Task: estimate the HSE06+BSE result for hexagonal BaNiO₃ (space group P6₃mc) (uniaxial [11-20] strain of +3%, laterally clamped).
Answer: energy of the lowest bright exciton 2.799 eV

Q: What does HSE06+BSE give for C$_4$Cl$_3$CoO$_4$Pb (space group R3)?
A: The energy of the lowest bright exciton is 2.444 eV.